Sn4AgIr3Sr2 [P-4m2] was studied in r²SCAN, where its free-carrier plasma energy without interband screening equals 3.76 eV, its smallest eigenvalue of the unscreened plasma frequency tensor equals 2.62 eV, its position of the lowest plasmon resonance equals 12.46 eV, its plasmonic FOM (−Re ε/Im ε) at 633 nm equals 0.56, its solar absorptivity of the opaque material equals 37 % and its visible light transmittance of a 10 nm film equals 40 %.